Calculated properties

alpha-tin selenide
functional: r²SCAN
conventional cell volume (8 atoms): 226.8 Å³
volume per atom: 28.35 Å³

Nd2TiO3S2 (Immm, no. 71)
functional: r²SCAN
unit-cell volume (16 atoms): 266.1 Å³
volume per atom: 16.63 Å³

MoO2 (molybdenum dioxide) (I4/m, no. 87)
functional: r²SCAN
unit cell volume: 288.5 Å³
number of atoms in the cell: 24
volume per atom: 12.02 Å³

MoRe6Co (P-6m2)
functional: vdW-DF-cx
unit cell volume (8 atoms): 114.0 Å³

IrPt3 (Cmmm)
functional: r²SCAN
cell volume V (Z = 2): 120.1 Å³

Pd3Zn2Al (Cmmm)
functional: r²SCAN
unit cell volume (Z = 4): 336.5 Å³

PmPaO4 (I41/amd)
functional: r²SCAN
unit cell volume: 323.0 Å³
number of formula units Z: 4

fcc indium
functional: GGA-PBEsol
volume of the unit cell: 101.7 Å³
number of atoms in the cell: 4

TmIr3B2 (P6/mmm, no. 191)
functional: r²SCAN
unit cell volume: 79.14 Å³
number of atoms in the cell: 6
volume per atom: 13.19 Å³

HfZr3O8 (Pmm2, no. 25)
functional: GGA-PBE
unit cell volume: 137.6 Å³
number of atoms in the cell: 12

GaSeF (C2/m, no. 12)
functional: HSE06+D3(BJ)
unit cell volume (12 atoms): 224.6 Å³

ScIn2Al (P4/mmm, no. 123)
functional: HSE12s
conventional cell volume (4 atoms): 83.30 Å³

Y3Pt2 (P-3m1, no. 164)
functional: r²SCAN
cell volume V: 123.2 Å³
number of atoms in the cell: 5
volume per atom: 24.64 Å³

HfCuAl2 (C2/m, no. 12)
functional: r²SCAN+SOC
cell volume V (Z = 2): 126.5 Å³
volume per atom: 15.81 Å³

K4CaMn3F12 (Im-3m, no. 229)
functional: r²SCAN+U
unit cell volume: 614.0 Å³
number of atoms in the cell: 40

cubic perovskite calcium stannate
functional: SevenNet-l3i5 (machine-learned potential)
unit cell volume: 67.19 Å³
number of atoms in the cell: 5

NpF5 (C2/c)
functional: r²SCAN+rVV10
volume of the unit cell (24 atoms): 373.4 Å³

ReRhP2 (C2/m, no. 12)
functional: r²SCAN+rVV10
unit cell volume: 240.2 Å³
number of formula units Z: 4
volume per atom: 15.01 Å³

GaAlP2 (R-3m, no. 166)
functional: PET-OMAD-S (machine-learned potential)
cell volume V (hexagonal axes): 492.9 Å³
number of formula units Z: 6

CoSi (cobalt monosilicide) (Pnma, no. 62)
functional: LDA
unit cell volume (Z = 4): 88.68 Å³

K5Cl4I (P4/mmm)
functional: GGA-PBE
volume of the unit cell: 346.2 Å³
number of formula units Z: 1

GaBiS4 (Cmmm, no. 65)
functional: HISS
remark: doubtful: it relaxed to a cell whose proportions differ from the given one's by over 8%
cell volume V (12 atoms): 272.2 Å³

C3H9Br2ISe (C2/c, no. 15)
functional: r²SCAN
unit-cell volume: 2028 Å³
number of atoms in the cell: 128

Ti2AlO (P63/mmc, no. 194)
functional: r²SCAN
unit cell volume: 102.4 Å³
number of formula units Z: 2